DFT results

At the r2SCAN+rVV10 level, a film of PrScO3(100) on Rb2O(110), fit 2 shows a work of separation of 1.08 J/m², a shortest distance across of 2.18 Å and an interface dipole of 2.08 eV.

At the r2SCAN+rVV10 level, a film of ZnGa2O4(100) on CuGaO2(01-12) shows a work of separation of 1.61 J/m², a shortest distance across of 1.91 Å and an interface dipole of 0.347 eV.

At the r2SCAN+rVV10 level, a film of AlAs(110) on ZnSnP2(110), fit 4 shows a work of separation of 1.09 J/m², a shortest distance across of 2.35 Å and an interface dipole of -0.10 eV.

At the r2SCAN+rVV10 level, the Ni(001)/Pb-terminated PbTiO3(100) (tetragonal perovskite structure) interface (remark: this method failed a lab check: a work of adhesion's change between two substrates) shows a work of separation of 1.26 J/m², a work of adhesion (at most twice the metal's surface energy) of 1.26 J/m² and a contact angle of 125 degrees.